Simulation summary

Compound & Space group & Theory & Result \\
\hline
C5 Ge1 Si4 & I$\bar{4}$m2, No. 119 & r²SCAN+D3(BJ) & cell volume V 210.7 Å³; number of atoms in the cell 20 \\
Ag1 Ga3 Ti5 & P6$_{3}$/mcm, No. 193 & DFT-r2SCAN & volume of the unit cell 290.5 Å³; number of atoms in the cell 18 \\
As1 Hf3 Ta1 & Pm$\bar{3}$m, No. 221 & WC & volume of the conventional unit cell (5 atoms) 114.1 Å³ \\
CdGeN2 & R-3m & DFT-PBEsol & unit cell volume (hexagonal axes) 131.5 Å³; number of atoms in the cell 12; volume per atom 10.96 Å³ \\
Fe2 O3 & Cmc2$_{1}$, No. 36 & r²SCAN+U & volume of the unit cell (40 atoms) 427.2 Å³ \\
Ge1 Hf2 & I4/mcm, No. 140 & DFT-PBEsol & unit cell volume 225.4 Å³; number of formula units Z 4 \\
C2 Mo4 P1 Si1 & P$\bar{6}$m2, No. 187 & DFT-PBEsol & volume of the unit cell 99.92 Å³; number of formula units Z 1; volume per atom 12.49 Å³ \\
In1 Mo1 N2 & P3m1, No. 156 & DFT-PBEsol & unit cell volume (Z = 3) 153.5 Å³; volume per atom 12.79 Å³ \\
Al1 As5 B1 Ga3 & Imm2, No. 44 & PET-OMAD-S (machine-learned potential) & unit cell volume 414.8 Å³; number of atoms in the cell 20; volume per atom 20.74 Å³ \\
C1 N2 Ta3 & Amm2, No. 38 & DFT-PBE & unit cell volume (12 atoms) 141.5 Å³ \\
chalcopyrite MgSnSb$_{2}$ & - & r²SCAN+rVV10 & unit cell volume (Z = 4) 549.0 Å³ \\
14H-SiC & - & EDIP (force field) & volume of the unit cell 290.6 Å³; number of atoms in the cell 28 \\
Al1 Ga6 & P4/nbm, No. 125 & DFT-r2SCAN & unit-cell volume (14 atoms) 265.3 Å³; volume per atom 18.95 Å³ \\
Bi1 Sb2 Sc1 Te6 & R3m, No. 160 & r²SCAN+rVV10 & unit cell volume (hexagonal axes) 979.4 Å³; number of atoms in the cell 30; volume per atom 32.65 Å³ \\
Hf2 O5 Ti1 & Cmc2$_{1}$, No. 36 & MACE-MPA-0 (machine-learned potential) & unit cell volume 428.9 Å³; number of formula units Z 4 \\
YZrAs2 & R-3m & r²SCAN+SOC & unit cell volume (hexagonal axes, Z = 3) 266.7 Å³ \\
Au2 Bi1 Sn1 & Pm, No. 6 & DFT-r2SCAN & unit cell volume 93.52 Å³; number of atoms in the cell 4 \\
C1 O4 Sn1 & P321, No. 150 & DFT-r2SCAN & conventional cell volume 174.3 Å³; number of atoms in the cell 12; volume per atom 14.52 Å³ \\
HfTaSi2 & Cmmm & DFT-PBE & unit cell volume 133.6 Å³; number of atoms in the cell 8 \\
Al3 B1 N4 & Cm, No. 8 & DFT-r2SCAN & unit cell volume (Z = 2) 148.5 Å³ \\
Al1 B1 Be3 Fe1 & R3m, No. 160 & DFT-r2SCAN & cell volume (hexagonal axes, 18 atoms) 146.5 Å³ \\
Br1 Cl3 I4 Zr4 & P1, No. 1 & DFT (LDA) & volume of the conventional unit cell 314.4 Å³; number of formula units Z 1 \\
Ga1 Li1 O2 & P4/mmm, No. 123 & DFT-PBEsol & volume of the conventional unit cell (Z = 1) 33.41 Å³ \\
Laves phase RbBi$_{2}$ & - & PET-OMat-S (machine-learned potential) & unit cell volume (Z = 8) 912.5 Å³ \\